First-principles data

compound & symmetry & functional & formation energy from the elements [eV atom⁻¹] \\
\hline
Lu3TaNb2O12 & C2/c & DFT (r2SCAN) & -3.46 \\